Computed values

half-Heusler HfNiSi
functional: PBE+SOC
theoretical band gap: 0.71 eV

AlB2-type LuB2 (P6/mmm), -1.5% biaxial strain in the (0001) plane
functional: PET-MAD-S 1.6 (machine-learned potential)
strain energy per atom: 5.435 meV/atom
direction-averaged in-plane stress σip (positive for tension): -5.416 GPa

AlN
functional: PBEsol
lowest zone-center optical phonon frequency (negative if imaginary): 234.4 cm⁻¹
average lattice thermal conductivity at 300 K: 312.8 W/(m K)
basal-plane (⊥ c) lattice thermal conductivity at T = 300 K: 325.0 W/(m K)
κL,c(300 K): 288.5 W/(m K)
lattice thermal conductivity (κxx + κyy + κzz)/3 at 300 K with one isotope per element: 313.2 W/(m K)
observed: thermal conductivity 285 W/(m K) (300 K), thermal conductivity 260 W/(m K) (wurtzite)

Nb2RuH (I4/mcm)
functional: r²SCAN
theoretical band gap: 0.00 eV

Be3As2 (I-42d)
functional: r²SCAN
mass density: 3.98 g/cc
formation energy with respect to competing phases: -30 meV/atom
cohesive energy per atom: 3.60 eV/atom

NaNCO (R3m)
functional: MS2
direction-averaged hole mass mh (harmonic mean): 2.412 m0

CdTe
functional: mBJ
direction-averaged hole mass mh (harmonic mean): 0.296 m0
observed: hole mass 0.63 m_e

ordered Cs0.5Na1.5O (C2/m)
functional: r²SCAN
formation energy: -1.24 eV/atom